At the r2SCAN level, BaAg4Zn2 (I4/mmm, No. 139) shows an energy above hull of 86 meV/atom, a cohesive energy of 2.46 eV/atom, a states at Fermi level of 0.30 per eV per atom, an unenhanced Sommerfeld coefficient of 4.97 mJ/(mol K²) and a density of 8.18 g/cm³. At the r2SCAN level, Ca2Pt3Si (R-3m, No. 166) shows an energy above hull of 5 meV/atom, a cohesive energy of 5.38 eV/atom, a states at Fermi level of 0.44 per eV per atom, an unenhanced Sommerfeld coefficient of 6.30 mJ/(mol K²), a density of 10.72 g/cm³ and a formation energy with spin-orbit coupling of -1.041 eV/atom. According to r2SCAN, RuPtGaAl (F-43m, No. 216) has an energy above hull of 66 meV/atom, a cohesive energy of 5.32 eV/atom, a states at Fermi level of 0.32 per eV per atom, an unenhanced Sommerfeld coefficient of 3.00 mJ/(mol K²), a density of 11.87 g/cm³ and a formation energy with spin-orbit coupling of -0.700 eV/atom. According to r2SCAN, HfPd4Au5 (P-1, No. 2) has an energy above hull of 37 meV/atom, a cohesive energy of 4.36 eV/atom, a states at Fermi level of 0.34 per eV per atom, an unenhanced Sommerfeld coefficient of 8.0 mJ/(mol K²), a density of 15.89 g/cm³ and a formation energy with spin-orbit coupling of -0.383 eV/atom. At the r2SCAN level, ScRuPtZn (Pmmm, No. 47) shows an energy above hull of 53 meV/atom, a cohesive energy of 5.08 eV/atom, a states at Fermi level of 0.39 per eV per atom, an unenhanced Sommerfeld coefficient of 3.72 mJ/(mol K²), a density of 11.18 g/cm³ and a formation energy with spin-orbit coupling of -0.692 eV/atom. At the r2SCAN level, Sc5MgRu6 (Immm, No. 71) shows an energy above hull of 60 meV/atom, a cohesive energy of 5.40 eV/atom, a states at Fermi level of 0.97 per eV per atom, an unenhanced Sommerfeld coefficient of 27.4 mJ/(mol K²) and a density of 7.37 g/cm³. According to r2SCAN, La2CuAu3Sn4 (P-4m2) has an energy above hull of 8 meV/atom, a cohesive energy of 4.13 eV/atom, a states at Fermi level of 0.40 per eV per atom, an unenhanced Sommerfeld coefficient of 9.4 mJ/(mol K²), a density of 9.80 g/cm³ and a formation energy with spin-orbit coupling of -0.631 eV/atom. According to r2SCAN, Ba2MgPt4Sb3 (P-4m2, No. 115) has an energy above hull of 37 meV/atom, a cohesive energy of 4.54 eV/atom, a states at Fermi level of 0.44 per eV per atom, an unenhanced Sommerfeld coefficient of 10.4 mJ/(mol K²), a density of 10.08 g/cm³ and a formation energy with spin-orbit coupling of -0.888 eV/atom. At the r2SCAN level, Sc4ZrRu5 (P4/mmm) shows an energy above hull of 8 meV/atom, a cohesive energy of 5.94 eV/atom, a states at Fermi level of 0.57 per eV per atom, an unenhanced Sommerfeld coefficient of 13.5 mJ/(mol K²) and a density of 7.81 g/cm³. According to r2SCAN, Zr2CuZn16 (R3m, No. 160) has an energy above hull of 9 meV/atom, a cohesive energy of 2.24 eV/atom, a states at Fermi level of 0.21 per eV per atom, an unenhanced Sommerfeld coefficient of 9.5 mJ/(mol K²) and a density of 7.77 g/cm³. According to r2SCAN, Y2Ni3PdSi4 (P-4m2) has an energy above hull of 11 meV/atom, a cohesive energy of 5.38 eV/atom, a states at Fermi level of 0.46 per eV per atom, an unenhanced Sommerfeld coefficient of 10.9 mJ/(mol K²) and a density of 6.26 g/cm³. According to r2SCAN, Mo2RhIr5 (Amm2, No. 38) has an energy above hull of 0.0 meV/atom, a cohesive energy of 6.89 eV/atom, a states at Fermi level of 0.58 per eV per atom, an unenhanced Sommerfeld coefficient of 10.96 mJ/(mol K²), a density of 18.21 g/cm³ and a formation energy with spin-orbit coupling of -0.345 eV/atom. According to r2SCAN, Sc6SiSe2S3 (C2/m) has an energy above hull of 21 meV/atom, a cohesive energy of 5.39 eV/atom, a states at Fermi level of 0.43 per eV per atom, an unenhanced Sommerfeld coefficient of 12.1 mJ/(mol K²) and a density of 4.00 g/cm³. At the r2SCAN level, Zr3Pd2ZnAl3 (P-62m, No. 189) shows an energy above hull of 95 meV/atom, a cohesive energy of 4.79 eV/atom, a states at Fermi level of 0.58 per eV per atom, an unenhanced Sommerfeld coefficient of 12.33 mJ/(mol K²) and a density of 6.63 g/cm³. According to r2SCAN, Zr3Al2N (P4_132, No. 213) has an energy above hull of 55 meV/atom, a cohesive energy of 5.81 eV/atom, a states at Fermi level of 0.45 per eV per atom, an unenhanced Sommerfeld coefficient of 6.42 mJ/(mol K²) and a density of 5.64 g/cm³. At the r2SCAN+rVV10 level, BaCaHgBi2 (Cmc21) shows an energy above hull of 0.0 meV/atom, a cohesive energy of 2.93 eV/atom, a states at Fermi level of 0.003 per eV per atom, an unenhanced Sommerfeld coefficient of 0.030 mJ/(mol K²), a density of 7.74 g/cm³ and a formation energy with spin-orbit coupling of -0.880 eV/atom. At the r2SCAN level, RhPdPt2 (P4/mmm, No. 123) shows an energy above hull of 0.0 meV/atom, a cohesive energy of 5.27 eV/atom, a states at Fermi level of 1.17 per eV per atom, an unenhanced Sommerfeld coefficient of 11.00 mJ/(mol K²), a density of 16.71 g/cm³ and a formation energy with spin-orbit coupling of -0.047 eV/atom. At the r2SCAN level, TiMo3 (Fm-3m, No. 225) shows an energy above hull of 36 meV/atom, a cohesive energy of 5.50 eV/atom, a states at Fermi level of 0.79 per eV per atom, an unenhanced Sommerfeld coefficient of 7.40 mJ/(mol K²) and a density of 8.96 g/cm³. At the r2SCAN+rVV10 level, LaBi2Sb2 (Cmcm, No. 63) shows an energy above hull of 100 meV/atom, a cohesive energy of 3.51 eV/atom, a states at Fermi level of 0.37 per eV per atom, an unenhanced Sommerfeld coefficient of 4.30 mJ/(mol K²), a density of 8.44 g/cm³ and a formation energy with spin-orbit coupling of -0.528 eV/atom. According to r2SCAN, Sr2NiPtN (P4/mmm, No. 123) has an energy above hull of 57 meV/atom, a cohesive energy of 4.43 eV/atom, a states at Fermi level of 0.33 per eV per atom, an unenhanced Sommerfeld coefficient of 3.90 mJ/(mol K²), a density of 7.36 g/cm³ and a formation energy with spin-orbit coupling of -0.656 eV/atom. At the r2SCAN level, Ca2Pd5Sn3 (Cmc2_1, No. 36) shows an energy above hull of 50 meV/atom, a cohesive energy of 4.12 eV/atom, a states at Fermi level of 0.37 per eV per atom, an unenhanced Sommerfeld coefficient of 8.7 mJ/(mol K²), a density of 8.03 g/cm³ and a formation energy with spin-orbit coupling of -0.673 eV/atom. At the r2SCAN+rVV10 level, BaInN (C2/m, No. 12) shows an energy above hull of 82 meV/atom, a cohesive energy of 3.85 eV/atom, a states at Fermi level of 0.26 per eV per atom, an unenhanced Sommerfeld coefficient of 1.83 mJ/(mol K²) and a density of 5.55 g/cm³. At the r2SCAN+rVV10 level, Tl8Br3Cl4 (C2/m, No. 12) shows an energy above hull of 120 meV/atom, a cohesive energy of 2.81 eV/atom, a states at Fermi level of 0.20 per eV per atom, an unenhanced Sommerfeld coefficient of 7.2 mJ/(mol K²), a density of 6.42 g/cm³ and a formation energy with spin-orbit coupling of -0.827 eV/atom. According to r2SCAN, LaNbPO (P4/nmm, No. 129) has an energy above hull of 65 meV/atom, a cohesive energy of 6.34 eV/atom, a states at Fermi level of 0.47 per eV per atom, an unenhanced Sommerfeld coefficient of 4.40 mJ/(mol K²) and a density of 6.11 g/cm³.